First-principles data

| formula | space group | case | theory | result |
|---|---|---|---|---|
| GaScN<sub>2</sub> | No. 160 | - | DFT-PBEsol | lowest Γ-point phonon frequency excluding acoustic modes (imaginary reported as negative) 123.1 1/cm; mean clamped-ion dielectric constant 6.714; mean long-wavelength refractive index 2.591; refractive index difference n<sub>e</sub> − n<sub>o</sub> -0.068 |
| LiNaC<sub>2</sub> | No. 44 | under biaxial strain of +3% in the (010) plane | r2SCAN+D3(BJ) | lowest Γ-point phonon frequency excluding acoustic modes (imaginary reported as negative) 171.2 1/cm |